{"compound": "Ba3Ag2Te4", "space_group": "C2/m, No. 12", "method": "HSE06+SOC", "undoped Seebeck coefficient (best conducting, 900 K) [μV/K]": -519, "undoped Seebeck coefficient (second, 900 K) [μV/K]": -112, "undoped Seebeck coefficient (third, 900 K) [μV/K]": 698}
{"compound": "CsNdTe2", "space_group": "R-3m, No. 166", "method": "r²SCAN+SOC", "undoped Seebeck coefficient (600 K) [μV/K]": -74, "undoped Seebeck coefficient (900 K) [μV/K]": -148}
{"compound": "wurtzite-stannite Cu2HgSiS4", "method": "r²SCAN+SOC", "remark": "The undoped crystal's own electrons and holes change the coefficient by 10 μV/K or more up to 10¹⁸ per cm³ at 600 K and up to 10¹⁹ at 900 K, and the second set's often at heavier doping and lower temperature too. Those values, of which some even have their sign reversed, hang on the gap, and on giving electrons and holes the same relaxation time. r2SCAN usually makes a gap too narrow. HSE06 gives these bands a gap of 1.64 eV", "undoped Seebeck coefficient (600 K) [μV/K]": -445, "undoped Seebeck coefficient (900 K) [μV/K]": -307}
{"compound": "MoAl5", "space_group": "P6_322, No. 182", "method": "HSE06+SOC", "undoped Seebeck coefficient (a, 600 K) [μV/K]": 8, "undoped Seebeck coefficient (a, 900 K) [μV/K]": 10, "undoped Seebeck coefficient (c, 300 K) [μV/K]": -1, "undoped Seebeck coefficient (c, 600 K) [μV/K]": -3}